First-principles data

Within DFT-PBEsol, HfNiCuAl in F-43m is found to have a minimum optical phonon frequency ω_min at the Γ point (imaginary modes negative) of 129.9 cm-1.
ScRh2As2 in I4/mmm was studied in DFT (r2SCAN), where its E_f equals -0.73 eV/atom.
La(SeO₃)F in #14 was studied in DFT (r2SCAN), where its effective mass of electrons at an angle of 2° to the normal of the (100) plane equals 1.5 m0, its electron effective mass along the b axis equals 3.5 m0 and its electron effective mass in a direction tilted 2 degrees from the c axis equals 5.1 m0.
P63/mmc LiNbO2(0001) on Fd-3m ZnGa2O4(111) was studied in r2SCAN+rVV10, where its work of separation (WoS) equals 2.83 J m-2, its minimum distance across the interface d_min equals 1.77 Å and its interface dipole equals -1.59 eV.
Pd₅TlSe in #123 was studied in DFT (r2SCAN), where its interband ε2 at 0.5 eV equals 33, its interband ε2 at 0.75 eV equals 32, its interband ε2 at 1 eV equals 34, its interband ε2 at 1.25 eV equals 39, its interband ε2 at 1.5 eV equals 37 and its interband ε2 at 2 eV equals 22.
Sr₆TeSe₃S₂ in #12 was studied in r2SCAN+rVV10, where its average net Bader charge per Sr atom equals 1.51 e, its average net Bader charge per Te atom equals -1.44 e, its average net Bader charge per Se atom equals -1.50 e and its average net Bader charge per S atom equals -1.54 e.
Sn-ended CaSnO₃(010) covered by Co(0001) was studied in r2SCAN+rVV10, where its vertical distance across the interface equals 1.40 Å.
Within r2SCAN+rVV10, Ba₂CaCl₆ in #71 is found to have a 5p orbital population per Ba atom (occupied states) of 6.0, a band center ε_5p − E_VBM of occupied Ba states of -10.35 eV, a 3p orbital population per Cl atom (occupied states) of 5.8 and a band center ε_3p − E_VBM of occupied Cl states of -1.20 eV.
Ni₈ZnSi₂ in #71 was studied in DFT (r2SCAN), where its unscreened Drude plasma frequency ħω_p equals 3.60 eV, its lowest principal unscreened plasma frequency equals 3.08 eV, its first (lowest) plasmon energy equals 17.36 eV, its plasmonic figure of merit −ε′/ε″ at 633 nm equals 0.59, its opaque-surface solar absorptance α_sol equals 35 % and its visible transmittance T_vis at a film thickness of 10 nm equals 27 %.
Within DFT (r2SCAN), V₂IrSi in #71 is found to have a V-site Vzz of -3.38 ×10²¹ V/m², an asymmetry parameter η of the V EFG tensor of 0.91, a magnitude of the V quadrupole coupling constant of 4.25 MHz, a highest NQR transition frequency for V of 0.830 MHz and an asymmetry parameter η of the Si EFG tensor of 0.97.
Within DFT (r2SCAN), LaCe₂SnO in #123 is found to have a net magnetization of 0.51 μ_B/atom.
K₂PdTe₃O₁₂ in #166 was studied in DFT (r2SCAN), where its bulk modulus B0 equals 116 GPa.
Hf₂N₂S in #164 (at a pressure of 4 GPa) was studied in DFT-PBEsol, where its V/N equals 13.6 Å³/atom.
Within DFT (r2SCAN), a self-trapped electron in Be2PN3 in Cmc21 is found to have a trapping energy E_trap of 0.21 eV, a level position below the CBM of 2.25 eV and a distortion energy E_dist of 2.04 eV.
Within DFT (r2SCAN), Sr4Zn3GaH4 in Pm is found to have an E_f of -0.35 eV/atom.
Within DFT (r2SCAN), a (022̄1)-oriented Mg₂PdCu₃ surface in #166 is found to have a vacuum work function of 4.07 eV.
Within DFT (r2SCAN), YAgSeS in R-3m is found to have an E_hull of 58 meV/atom, an atomisation energy per atom of 4.57 eV/atom and a ρ of 5.47 g/cc.
ScNi2Al3 in P6/mmm was studied in DFT (r2SCAN), where its V/N equals 14.8 Å³/atom.
Within DFT (r2SCAN), ScMgCu₂ in #225 is found to have an E_f of -0.20 eV/atom.
Li₂LaO₆I in #148 (at a pressure of 8 GPa) was studied in M05, where its computed E_gap equals 6.34 eV.
Within r2SCAN shifted to the HSE06 gap, LiYZnP2 in P3m1 is found to have a static index of refraction (electronic only) of 3.24, an electronic part of the relative permittivity (εel) of 10.5, an optical constant n at 589 nm of 4.13, a birefringence Δn at long wavelengths of 0.032, a birefringence value (Δn) at λ = 589 nm of 0.103 and an absorption threshold for vertical transitions at α = 1 μm⁻¹ of 2.17 eV.
Within DFT (r2SCAN), MgScAlSe₄ in #74 is found to have a net magnetization of 0.00 μ_B/atom.
TlZnBr3 in P1 was studied in r2SCAN+rVV10, where its 6s orbital population per Tl atom (occupied states) equals 2.0, its band center ε_6s − E_VBM of occupied Tl states equals -3.27 eV, its 6p orbital population per Tl atom (occupied states) equals 0.8, its 3d orbital population per Zn atom (occupied states) equals 10, its band center ε_3d − E_VBM of occupied Zn states equals -5.66 eV and its 4p orbital population per Br atom (occupied states) equals 5.5.
YCoZn₂ in #63 was studied in DFT (r2SCAN), where its partial DOS of Y 4d states at EF per eV and Y atom equals 0.55, its partial DOS of Co 3d states at EF per eV and Co atom equals 0.63 and its partial DOS of Zn 3d states at EF per eV and Zn atom equals 0.011.
VNbW2C2 in Pm was studied in DFT (r2SCAN), where its average DOS within approximately ±0.2 eV of the Fermi level equals 0.428 states/eV per atom, its direction-averaged ωp equals 5.297 eV and its direction-averaged resistivity scaling figure of merit (ρ0λ) equals 10.30 10⁻¹⁶ Ω m².
Within r2SCAN+rVV10, Zr₂Te₃ in #148 is found to have an absorption cross section per unit volume of a small sphere in water from 400 to 700 nm of 15 μm²/μm³ and an absorption cross section per unit volume of a small sphere in water from 700 to 1350 nm of 8.3 μm²/μm³.
TiCl4 in P21/c was studied in vdW-DF3-opt2, where its computed Eg^dir equals 3.23 eV.
Si_{C} (site 4 of 4) in Ta₇VC₈ in #2 (substitution level 1/16) was studied in N12 (remark: doubtful: it includes the strain energy of another functional's geometry), where its ΔE_sub equals 1.99 eV.
LiCuRhF₆ in #15 was studied in DFT (r2SCAN), where its net magnetization equals 0.00 μ_B/atom.
Within r2SCAN+rVV10, Cs3Dy3PaS8 in R-3m is found to have an absolute local spin moment on Pa with SOC included and 4f moments omitted of 0.88 μ_B.
MgB₉N(0001) (R3̄m) on SnO₂(101) (P4₂/mnm) was studied in r2SCAN+rVV10 with HSE06 band edges, where its valence band step from SnO₂ to MgB₉N equals 2.17 eV and its conduction band step from SnO₂ to MgB₉N equals 1.67 eV.
Within DFT (r2SCAN), HfCo₂Ni in #123 is found to have a magnitude of the Co quadrupole coupling constant of 32.6 MHz, a highest NQR transition frequency for Co of 6.97 MHz, a Ni-site Vzz of -2.66 ×10²¹ V/m², an asymmetry parameter η of the Ni EFG tensor of 0.00, a magnitude of the Ni quadrupole coupling constant of 10.4 MHz and a highest NQR transition frequency for Ni of 5.22 MHz.